DFT results

crystal  symmetry  case  method  remark  result
Mo$_{4}$ThRb$_{4}$O$_{16}$  C2/c  Ba at the Rb position (Ba$_{\mathrm{Rb}}$), 8f site, fractional coordinates 0.23, 0.25, 0.65  r2SCAN with HSE06 band edges  further charges may be stable  transition level above valence band (+1/0) 3.82 eV; transition level below conduction band (+1/0) 1.33 eV
Zn$_{2}$CdMgO$_{4}$  R3m  -  SevenNet-l3i5 (machine-learned potential)  without LO-TO splitting  highest zone-center phonon 576 cm⁻¹
NpIn$_{2}$Br$_{8}$  C2/m  -  r2SCAN+rVV10  -  energy above hull 159 meV/atom; cohesive energy 3.17 eV/atom; density 4.49 g/cm³; formation energy with spin-orbit coupling -1.164 eV/atom
LiPb2BrCl4  C2/m  -  r2SCAN+rVV10  -  energy above hull 34 meV/atom; cohesive energy 3.34 eV/atom; density 5.39 g/cm³; formation energy with spin-orbit coupling -1.448 eV/atom
GaBNP  P3m1  -  r2SCAN  -  lowest optical phonon at the zone centre (negative if imaginary) -191.6 cm⁻¹
LiH$_{7}$S$_{4}$O$_{16}$  P1  -  r2SCAN+rVV10  -  hole mass (at 3° from [1−10]) 19 m_e
CoMg$_{30}$BaO$_{32}$  P4/mmm  -  r2SCAN+U  -  volume 9.8 Å³ per atom
ScFeGeSe$_{5}$  Cm  -  r2SCAN+rVV10  -  formation energy -0.79 eV per atom